First-principles data

We ran DFT (r2SCAN) on TaMo$_{6}$ (#139) and found that its formation energy is -0.08 eV per atom.